First-principles data

Crystal; Symmetry; System; Functional; Remark; Result
Cs2Rb4OTe2; #12; -; r²SCAN; -; "highest Γ-point phonon frequency of the simulation cell 252.9 cm-1; energy relative to the composition-weighted average of Cs6OTe2 and Rb6OTe2 in their P-3m1 forms 5.575 meV per atom"
Mg2FeV3O11; #2; -; r2SCAN+U; -; electron band mass 16.00 m_0
Hf2V2CN3; P4/mmm; -; r2SCAN-L; doubtful; atomic volume 10.6 Å³/atom
BaAg2SiSe2S2; #42; -; AM05; -; enthalpy of formation -0.80 eV/atom
4H SiC(11-20)/Pnma SrCO3(101) interface; -; -; r2SCAN+rVV10 with HSE06 band edges; -; "ΔEv (film relative to the substrate) 3.14 eV; ΔEc (film relative to the substrate) -0.123 eV"
V5Al4(110) surface; #139; thickness t = 12.2 Å; r²SCAN; -; electronic DOS in a window of about ±0.2 eV centered on the Fermi energy 0.653 states/eV per atom
Sn6Te3Se2S; C2/m; -; r2SCAN+rVV10; -; DOS(EF) 0.004 per eV per atom
Hf3Cu8; #62; -; r²SCAN; -; "Hf 5d orbital occupancy per atom 3.3; occupied Hf 5d band center relative to the Fermi level -2.49 eV; Cu 3d orbital occupancy per atom 9.7; occupied Cu 3d band center relative to the Fermi level -3.47 eV"